Simulation summary

Ga3AlO6 (space group Cm) | SevenNet-0 (machine-learned potential) | unit-cell volume 211.2 Å³ | number of formula units Z 2
Co2RuSb4 (space group C2/m) | r2SCAN+rVV10 | unit-cell volume (Z = 2) 266.7 Å³
CdCs2Te2 (space group Ibam, #72) | DFT (r2SCAN) | unit cell volume 929.9 Å³ | number of formula units Z 4
NbZrTe4 (space group C2/m, #12) | vdW-DF3-opt2 | unit-cell volume (Z = 2) 331.3 Å³